Calculated properties

SnTaNbO6 [P-31c]; r2SCAN meta-GGA; G-modulus: 43.3 GPa; modulus of elasticity in tension: 114 GPa; Poisson ratio (ν): 0.31; ρ: 6.44 g/cm³; K: 85.6 GPa; universal anisotropy factor A_U: 1.4
CsEuBi [P4/nmm]; r2SCAN+rVV10; valence-band hole effective mass within the ab plane: 31 m0
ordered SnSe0.75Te0.25, 2D sheet, +0.75% in-plane biaxial strain; r2SCAN meta-GGA; hole eff. mass (directional harmonic avg.): 0.248 m0; energy relative to the unstrained structure: 0.697 meV per atom; mean normal membrane stress (tension positive): 0.330 N/m
TiVWMo [F-43m]; r2SCAN meta-GGA; absorptive part of the interband relative permittivity at 0.5 eV: 111; absorptive part of the interband relative permittivity at 0.75 eV: 82; absorptive part of the interband relative permittivity at 1 eV: 47; absorptive part of the interband relative permittivity at 1.25 eV: 26; absorptive part of the interband relative permittivity at 1.5 eV: 21; absorptive part of the interband relative permittivity at 2 eV: 23
MnSc2CrO6 [P21/c], temp. 600 K; r2SCAN+U; κ_ph: 4.1 W/(m·K); κ_lat without phonon-isotope scattering: 4.1 W/(m·K); lattice thermal conductivity at a grain size of 100 nm: 3.4 W/(m·K); phonon thermal diffusivity: 1.1 mm²/s; constant-volume heat capacity: 3.71 MJ/(m³ K); mode-heat-capacity-weighted average anharmonic linewidth as a percentage of frequency: 3.9
Au2CaSiSe2Te2 [C2]; TASK; hole eff. mass (directional harmonic avg.): 0.312 m0
MgCdSn2P4 [I-4], holes; HSE06 + SOC; Seebeck coefficient S at T = 300 K and doping concentration 1e+18 cm⁻³: 508 μV/K; Seebeck coefficient S at T = 300 K and doping concentration 1e+19 cm⁻³: 318 μV/K; Seebeck coefficient S at T = 300 K and doping concentration 1e+20 cm⁻³: 161 μV/K; Seebeck coefficient S at T = 300 K and doping concentration 1e+21 cm⁻³: 52 μV/K
KGdTe2 [R-3m], +1.5% strain along [1-100], no Poisson relaxation; r2SCAN meta-GGA; largest local spin magnetic moment μ_spin: 6.783 μ_B
CsCl-type CaHg; r2SCAN meta-GGA; ⟨V_Bader⟩(Ca): 15.0 Å^3; ⟨V_Bader⟩(Hg): 37.9 Å^3
Li2Mn2Te3 [P-3m1]; r2SCAN+rVV10; bulk elastic modulus: 23 GPa
Cs(NH3)NH2 [Pnma], holes; HSE06 + SOC (remark: The holes are so heavy that they may hop rather than move in bands, which the calculation assumes); Seebeck coefficient S at T = 300 K and doping concentration 1e+18 cm⁻³: 781 μV/K; Seebeck coefficient S at T = 300 K and doping concentration 1e+19 cm⁻³: 582 μV/K; Seebeck coefficient S at T = 300 K and doping concentration 1e+20 cm⁻³: 383 μV/K; Seebeck coefficient S at T = 300 K and doping concentration 1e+21 cm⁻³: 178 μV/K
SrMnIrP2 [I-4m2]; r2SCAN meta-GGA; N(E_F) with SOC: 0.28 per eV per atom
Sm2NiMnO6 [P21/c], at 300 K; r2SCAN+U; median heat-carrier MFP: 74 nm; median group velocity of heat-carrying phonons: 3.2 km/s; median τ of heat-carrying phonons: 19 ps
NaBe2AsH2 [P21/m]; r2SCAN meta-GGA; 44 component of the elastic stiffness tensor in Voigt notation: 5.6 GPa; 55 component of the elastic stiffness tensor in Voigt notation: 17.5 GPa; 66 component of the elastic stiffness tensor in Voigt notation: 3.6 GPa; 15 component of the elastic stiffness tensor in Voigt notation: 5.6 GPa; 25 component of the elastic stiffness tensor in Voigt notation: 1.5 GPa; 35 component of the elastic stiffness tensor in Voigt notation: -7.9 GPa
Mg2CoGe2 [C2/m]; r2SCAN meta-GGA; formation energy: -0.2 eV atom⁻¹
monoclinic zirconia, Ta_i center; r2SCAN with HSE06 band edges (remark: further charges may be stable); number of unpaired electrons per defect of charge +5: 0.00; number of unpaired electrons per defect of charge +4: 1; number of unpaired electrons per defect of charge +2: 1; number of unpaired electrons per defect of charge +1: 0.00
Tl2PaBr4Cl2 [C2/m]; r2SCAN+rVV10; magnetization M: 0.1 μB/atom
SrAgScTe3 [Cmcm]; r2SCAN+rVV10; mean atoms-in-molecules (AIM) charge on Ag: -0.03 e; mean atoms-in-molecules (AIM) charge on Sr: 1.49 e; mean atoms-in-molecules (AIM) charge on Sc: 1.71 e; mean atoms-in-molecules (AIM) charge on Te: -1.06 e
spinel MnRh2O4; r2SCAN+U; G-modulus: 51 GPa; modulus of elasticity in tension: 139 GPa
PbSe(110)/ZnTe(110); r2SCAN+rVV10 with HSE06 band edges; conduction band step from the substrate to the film: -1.64 eV
Ca8Rh3Ag2 [Cmmm]; r2SCAN meta-GGA; nearest-neighbour Ca–Rh distance: 2.95 Å; nearest-neighbour Ca–Ag distance: 3.10 Å
Si2N2O [Cmc21], F on O's site next to P on Si's site; HSE06 hybrid DFT (remark: some electrons of F_O–P_Si(-4) may be the host's own; F_O–P_Si(-4) may not be converged; shallow levels aren't counted); minimum stable charge: -4 e
ordered InSb0.6As0.4 [C2]; DFT (PBEsol); Hill shear modulus: 22.42 GPa; E_VRH: 58.08 GPa; ν_H: 0.295; Vickers hardness H_V from an empirical formula: 3.385 GPa; longitudinal sound velocity v_l (polycrystalline): 3.691 km/s; polycrystalline transverse sound velocity: 1.989 km/s
FeCoAl2 [I4/mmm], double counting: fixed, bands: r2scan, kelvin: 600; r2SCAN+DMFT at 600 K with a fixed double counting; magnetic-ion contribution to the states at the poorer edge of the DMFT gap (0 if there is no gap or a wide band sets it): 0.00 %